Computed values

Ti5In3 intermetallic (#65) by HISS -> volume of the unit cell 294.6 Å³, number of atoms in the cell 16
orthorhombic Ag3Sn by MACE-MPA-0 (machine-learned potential) -> conventional cell volume (8 atoms) 155.8 Å³
Fr2LaF6 (francium lanthanum fluoride) (#189) by DFT-r2SCAN -> unit cell volume 185.9 Å³, number of atoms in the cell 9
Sn5Si (tin silicide) (#189) by DFT-r2SCAN -> unit-cell volume 151.1 Å³, number of formula units Z 1
CoCu3Sn4 (P-3m1) by MACE-MPA-0 (machine-learned potential) -> unit cell volume (8 atoms) 149.7 Å³
Ba2Sr8Pd intermetallic (#2) by DFT-r2SCAN -> unit cell volume (11 atoms) 595.8 Å³, volume per atom 54.16 Å³
ScBe2B (scandium beryllium boride) (#63) by DFT-r2SCAN -> unit-cell volume 172.6 Å³, number of formula units Z 4
Ti4RuPd intermetallic (#123) by DFT-PBEsol -> unit cell volume (6 atoms) 90.40 Å³
GdPd intermetallic (#63) by DFT-PBE -> unit-cell volume (Z = 4) 186.0 Å³
Ir2NiAg2Cu7 intermetallic (#25) by MACE-MPA-0 (machine-learned potential) -> cell volume 160.4 Å³, number of atoms in the cell 12
LaAcBr4F2 (P-6m2) by r²SCAN+rVV10 -> cell volume V (Z = 1) 222.0 Å³
Mg2Pd5Au5 intermetallic (#12) by DFT-r2SCAN -> unit cell volume 387.4 Å³, number of atoms in the cell 24, volume per atom 16.14 Å³
Lu2O3 (lutetium oxide) (#167) by MACE-MPA-0 (machine-learned potential) -> volume of the conventional unit cell (hexagonal axes) 407.5 Å³, number of formula units Z 6
Mg3Sn3Se2Te4 (#12) by PET-MAD-S 1.6 (machine-learned potential) -> unit-cell volume (24 atoms) 669.5 Å³
Hf2ZnBi2 (I4/mmm) by r²SCAN+rVV10 -> unit cell volume (Z = 2) 239.7 Å³, volume per atom 23.97 Å³
Hf3ZrTi2Ge3 (hafnium zirconium titanium germanide) (#38) by MACE-MPA-0 (machine-learned potential) -> unit cell volume (18 atoms) 328.2 Å³